| Crystal | Space group | Functional | Total magnetic moment [μB/formula unit] |
|---|---|---|---|
| rhombohedral Ba<sub>4</sub>Lu<sub>2</sub>Ti<sub>2</sub>O<sub>11</sub> | R32 | HSE06 hybrid DFT | 0.00 |
| monoclinic Ni<sub>4</sub>PdPt | C2/m | r2SCAN meta-GGA | 3.93 |
| agricolaite (K<sub>4</sub>UO<sub>2</sub>(CO<sub>3</sub>)<sub>3</sub>) | - | HSE06 hybrid DFT | 0.00 |
| orthorhombic Sc<sub>2</sub>SnSb | Cmcm | r2SCAN meta-GGA | 0.00 |